Within r2SCAN, Hf5O2 in C2/c, #15 is found to have a density of 13.42 g/cm³, an energy above competing phases of 24 meV/atom, a cohesive energy of 7.00 eV/atom and a states at Fermi level of 0.26 per eV per atom.
B2Ca2FeO6 in P-1, #2 was studied in r2SCAN+U, where its Neel temperature equals 11 K, its mean field temperature equals 21 K, its Curie Weiss temperature equals -20 K, its magnon bandwidth equals 2.8 meV, its fastest magnon speed equals 1.8 km/s and its slowest magnon speed equals 0.47 km/s.
Within r2SCAN+rVV10, Al2Se2S in I41md is found to have a mean phonon frequency (Al) of 316 cm-1, a mean phonon frequency (Se) of 155 cm-1 and a mean phonon frequency (S) of 215 cm-1.
Within HSE06, Rb2AgBr3Cl in Amm2 is found to have a sizes of the largest moments within atomic spheres (Ag) of 0.32 μB, a sizes of the largest moments within atomic spheres (Br) of 0.14 μB and a sizes of the largest moments within atomic spheres (Cl) of 0.10 μB.
Within r2SCAN, Ca2Ag3Zn4 in Fmmm is found to have a states at the Fermi level of 0.41 per eV per atom.
BaCuSe3Y in Cmcm, #63 was studied in r2SCAN+rVV10, where its hole mass (along a) equals 0.40 m_e, its hole mass (along c) equals 1.1 m_e and its hole mass (along b) equals 1.4 m_e.
Within LDA, AuLa2LiO2Se2 in P-4m2, #115 is found to have a volume of 18 Å³ per atom.
BeCd2MgSe4 in Pm, #6 was studied in r2SCAN, where its formation energy equals -0.9 eV per atom.
MoNbTa6 in Cmmm, #65 was studied in r2SCAN, where its shear modulus equals 60.6 GPa, its Young's modulus equals 165 GPa, its Poisson ratio equals 0.37, its density equals 14.9 g/cm³, its hydrostatic bulk modulus equals 205 GPa and its universal anisotropy index equals 0.02.
rock-salt NdSb (100) on top of cubic CaO (100) was studied in r2SCAN+rVV10, where its shortest distance across equals 2.34 Å and its interface dipole equals 1.67 eV.
NbOCl2Br in C2/m (at 8 GPa) was studied in PET-OMat-S+D3(BJ) (machine-learned potential), where its lowest optical phonon at the zone centre (negative if imaginary) equals 41.96 cm⁻¹.
Ca2Al2Se5 in P-3m1 was studied in PBEsol+D3(BJ), where its lowest optical phonon at the zone centre (negative if imaginary) equals 33.88 cm⁻¹.
Within r2SCAN, GeS6Si2 in C2/c, #15 (at 300 K) is found to have a frequency below which heat is carried (50%) of 41 cm-1 and a frequency below which heat is carried (90%) of 134 cm-1.
Within r2SCAN shifted to the HSE06 gap, As2Ba2O2Zn3 in I4/mmm, #139 is found to have a computed onset above band gap of 0.21 eV, an onset of direct absorption at 10 per μm of 2.94 eV, a direct absorption at 589 nm of 3.7 per μm and an efficiency of an ideal solar cell 0.5 μm thick by direct absorption of 24.4 %.
BaMg2N2 in P-3m1, #164 was studied in r2SCAN shifted to the HSE06 gap, where its refractive index at long wavelengths equals 2.38, its electronic permittivity equals 5.67, its refractive index at 589 nm equals 2.67, its birefringence at long wavelengths equals 0.108, its birefringence at 589 nm equals 0.173 and its onset of direct absorption at 1 per μm equals 2.30 eV.
Ga11LaNi in C2/m, #12 was studied in r2SCAN, where its interband ε2 (3 eV) equals 17 and its interband ε2 (5 eV) equals 5.1.
PtAlTaO6 in P42nm was studied in HSE06, where its computed least direct gap equals 2.98 eV, its computed band gap with spin-orbit coupling equals 2.83 eV and its computed least direct gap with spin-orbit coupling equals 3.05 eV.
AsHf3N in Cmcm, #63 was studied in r2SCAN, where its shear modulus equals 104 GPa and its Young's modulus equals 262 GPa.
hexagonal WN (10-10) on top of sillenite Bi12SiO20 (110) was studied in r2SCAN+rVV10 (remark: this method failed a lab check: work of separation), where its work of separation equals 0.42 J/m².
Within r2SCAN, LaSi3 in Cmcm, #63 is found to have a volume of 21 Å³ per atom.
Au3CrPd4 in I4/mmm, #139 was studied in LDA, where its density of states within about 0.2 eV of the Fermi level equals 0.768 states/eV per atom, its spin polarisation near the Fermi level equals 59.66 % and its largest spin moment on one atom equals 2.841 μB.
Within PBEsol, a (001)-oriented slab of germania (about 10 Å thick, with Se for the outermost O) is found to have a mean distance to the nearest neighbour of 1.953 Å, a height between the outermost atoms of 12.67 Å and a distance from a replaced site to the nearest atom of the rest of the film of 2.506 Å.
Mg2ScSn in P4/mmm, #123 (+2.4% biaxial strain in the (001) plane) was studied in vdW-DF-cx, where its volume equals 22 Å³ per atom.
Within LDA, CN3Y8 in R-3m, #166 is found to have a density of states within about 0.4 eV of the Fermi level of 0.823 states/eV per atom.
Within SevenNet-0 (machine-learned potential), AgCa4Pd in P4/mcc, #124 is found to have a volume of 30 Å³ per atom.
C10H10Cl2N6O in P-1, #2 was studied in HSE06, where its computed least direct gap equals 4.49 eV and its computed band gap with spin-orbit coupling equals 4.46 eV.
Within r2SCAN+rVV10 and r2SCAN, barium hexafluoroantimonate in P-1, #2 is found to have an electron Frohlich coupling of 5.15, an electron polaron binding of 191 meV, an electron polaron mass of 3.3 m_e and a mean longitudinal polar phonon of 34 meV.
Within r2SCAN+rVV10, a bilayer of TaIrTe4 (remark: this method failed a lab check: work of separation) is found to have a work of separation of 0.355 J/m².
Within r2SCAN, AgCl3Na in R-3c, #167 is found to have a plasma frequency of 2.78 eV, a rms Fermi velocity of 4.57 ×10⁵ m/s, a resistivity times mean free path of 30.2 ×10⁻¹⁶ Ω m², a lowest plasma frequency of 2.70 eV, a highest plasma frequency of 2.92 eV and a resistivity times mean free path along best axis of 27.9 ×10⁻¹⁶ Ω m².
Within r2SCAN-L, PrRuSi in P4/nmm, #129 (remark: 4f moments left out) is found to have a net magnetic moment of 0.0 μB per atom.
AuBaIn6 in P4/mmm, #123 was studied in r2SCAN, where its shear modulus equals 20.5 GPa, its Young's modulus equals 53.9 GPa, its Poisson ratio equals 0.32, its density equals 7.72 g/cm³, its hydrostatic bulk modulus equals 48.7 GPa and its universal anisotropy index equals 0.18.
F2O6S2Zn in P-3, #147 was studied in r2SCAN+rVV10, where its volume equals 13 Å³ per atom.